Simulation summary

HgAg₂GeSe₄ (I4̄2m, no. 121) | hybrid DFT (HSE06) | calculated direct band gap: 1.233 eV